Formula	Symmetry	Theory	Remark	Result
Ti3Ta3C4Si2	P3m1	SevenNet-0 (machine-learned potential)	-	conventional cell volume 150.8 Å³; number of atoms in the cell 12; volume per atom 12.56 Å³
CdAg2SiSeS3	Pc, #7	r2SCAN+rVV10	-	conventional cell volume 363.7 Å³; number of atoms in the cell 16; volume per atom 22.73 Å³
BaHfN2	P4/nmm	r2SCAN+rVV10	-	conventional cell volume (Z = 2) 141.8 Å³
Zn3Cs2TeS3	Cc, #9	r2SCAN+rVV10	-	conventional cell volume 988.9 Å³; number of formula units Z 4
AgBa2O2Cl	R-3m, #166	r2SCAN+rVV10	-	conventional cell volume (hexagonal axes) 460.1 Å³; number of atoms in the cell 18
Tl4Te2SeS	Pmc21, #26	optB86b-vdW	-	conventional cell volume (16 atoms) 481.8 Å³
AgBaSi2P3	P21/m, #11	r2SCAN meta-GGA	-	conventional cell volume (Z = 2) 325.7 Å³
PtPdSb2	P-3m1, #164	DFT (PBEsol)	-	conventional cell volume (Z = 1) 81.46 Å³
AuPt2Ni2Sc	Imm2, #44	r2SCAN meta-GGA	-	conventional cell volume (12 atoms) 179.3 Å³
Ag4PdNi3Mg	Imm2, #44	r2SCAN meta-GGA	-	conventional cell volume (18 atoms) 264.8 Å³; volume per atom 14.71 Å³
CrMoW	P3m1, #156	r2SCAN meta-GGA	-	conventional cell volume (Z = 2) 86.40 Å³; volume per atom 14.40 Å³
Ir7Ru	Fm-3m, #225	DFT (PBEsol)	-	conventional cell volume (Z = 4) 446.6 Å³
SnGe4Pb7	P3m1, #156	DFT (PBEsol)	-	conventional cell volume (12 atoms) 325.5 Å³
CaSrB4C4	I422, #97	HSE06 hybrid DFT	-	conventional cell volume 225.4 Å³; number of formula units Z 2
FeMn3Ge2	Ibam, #72	r2SCAN+rVV10	-	conventional cell volume (24 atoms) 344.4 Å³
Sr2MgCu3Ge4	P-4m2	r2SCAN meta-GGA	-	conventional cell volume 194.9 Å³; number of atoms in the cell 10
rhombohedral AlBiO3	-	MACE-MPA-0 (machine-learned potential)	-	conventional cell volume (hexagonal axes, Z = 6) 348.5 Å³
Fe3Ir3CrV	P-6m2, #187	DFT (PBEsol)	doubtful	conventional cell volume (Z = 1) 97.39 Å³; volume per atom 12.17 Å³
GaAl2As3	Imm2	r2SCAN meta-GGA	-	conventional cell volume (Z = 2) 274.0 Å³
Sb2Se3S	Cm, #8	rVV10	-	conventional cell volume 341.8 Å³; number of atoms in the cell 12
CdK4P2	R-3m, #166	PET-OMAD-S (machine-learned potential)	-	conventional cell volume (hexagonal axes, Z = 3) 735.4 Å³
BaRh3B2	P6/mmm	r2SCAN+SOC	-	conventional cell volume (Z = 1) 84.48 Å³
TaWCSi	R3m, #160	MACE-MPA-0 (machine-learned potential)	-	conventional cell volume (hexagonal axes) 160.4 Å³; number of formula units Z 3; volume per atom 13.36 Å³
HgMgTe2	C2/c, #15	MACE-MPA-0+D3(BJ) (machine-learned potential)	-	conventional cell volume 474.2 Å³; number of formula units Z 4